DFT results

With r2SCAN+rVV10, we obtain for monoclinic Sc2OBr2 in C2/m an energy above hull of 14 meV/atom, a cohesive energy of 5.22 eV/atom and a density of 4.08 g/cm³.
With r2SCAN+U, we obtain for monoclinic Rb3CdFe2F9 in C2 an energy above hull of 1 meV/atom and a density of 4.69 g/cm³.
Calculations on monoclinic SrMnS2 in P2_1/c with r2SCAN meta-GGA yield an energy above hull of 31 meV/atom, a cohesive energy of 4.49 eV/atom and a density of 3.68 g/cm³.
Experimentally, K2PtBr6 (Fm-3m) has a density of 4.66 g/cm³ (297 K) and a formation enthalpy of -1021.3 kJ/mol (298 K). Calculations on cubic K2PtBr6 in Fm-3m with r2SCAN+rVV10 yield an energy above hull of 0.0 meV/atom, a cohesive energy of 3.02 eV/atom, a density of 4.67 g/cm³ and a formation energy with spin-orbit coupling of -1.141 eV/atom.
In experiments on FeAs2 (Pnnm), the density is 7.47 g/cm³ (loellingite, 298 K). Calculations on loellingite FeAs2 with r2SCAN meta-GGA yield an energy above hull of 0.0 meV/atom, a cohesive energy of 3.60 eV/atom and a density of 7.59 g/cm³.
With r2SCAN meta-GGA, we obtain for monoclinic Ra2AcRuO6 in C2/m an energy above hull of 0.0 meV/atom, a cohesive energy of 5.53 eV/atom, a density of 8.65 g/cm³ and a formation energy with spin-orbit coupling of -2.548 eV/atom.
Measurements on FeCl2·2H2O (C2/m) find a density of 2.39 g/cm³ (monoclinic, 298 K). Calculations on rokühnite (FeCl2·2H2O) with r2SCAN+U+rVV10 yield an energy above hull of 0.0 meV/atom and a density of 2.48 g/cm³.
With r2SCAN+rVV10, we obtain for triclinic C32H37BrO5 in P1 an energy above hull of 179 meV/atom, a cohesive energy of 4.81 eV/atom and a density of 1.44 g/cm³.
Calculations on monoclinic C8H10O4 in P2_1/c with r2SCAN+rVV10 yield an energy above hull of 173 meV/atom, a cohesive energy of 4.82 eV/atom and a density of 1.51 g/cm³.
With r2SCAN+rVV10, we obtain for triclinic C24H38N2O4 in P-1 an energy above hull of 86 meV/atom, a cohesive energy of 4.60 eV/atom and a density of 1.24 g/cm³.
Calculations on TlTiSbO6 in P312 with r2SCAN meta-GGA yield an energy above hull of 31 meV/atom, a cohesive energy of 4.84 eV/atom, a density of 7.07 g/cm³ and a formation energy with spin-orbit coupling of -1.891 eV/atom.
Calculations on monoclinic MnH2C6O4S in C2/c with r2SCAN+rVV10 yield an energy above hull of 200 meV/atom, a cohesive energy of 5.58 eV/atom and a density of 2.20 g/cm³.
Calculations on Y3WO6(BO3) in P63 with r2SCAN meta-GGA yield an energy above hull of 9 meV/atom, a cohesive energy of 7.05 eV/atom, a density of 6.06 g/cm³ and a formation energy with spin-orbit coupling of -3.328 eV/atom.
Calculations on rhombohedral MnSc2TiO6 in R3 with r2SCAN+U yield an energy above hull of 30 meV/atom and a density of 4.24 g/cm³.
With r2SCAN+rVV10, we obtain for rhombohedral Cs3CeAc3Se8 in R-3m an energy above hull of 49 meV/atom, a cohesive energy of 4.68 eV/atom, a density of 5.18 g/cm³ and a formation energy with spin-orbit coupling of -2.028 eV/atom.
With r2SCAN+rVV10, we obtain for CdIn6Cl8 in R-3 an energy above hull of 32 meV/atom, a cohesive energy of 2.91 eV/atom and a density of 4.06 g/cm³.